Simulation summary

r²SCAN+U+rVV10 predicts that manganese tetrafluoride (P21/c) has a mean vibrational wavenumber of the Mn sublattice of 368 cm^-1 and a mean vibrational wavenumber of the F sublattice of 346 cm^-1.

r²SCAN+rVV10 gives AmOI (P4/nmm) a mean vibrational wavenumber of the Am sublattice of 96 cm^-1, a mean vibrational wavenumber of the O sublattice of 357 cm^-1 and a mean vibrational wavenumber of the I sublattice of 79 cm^-1.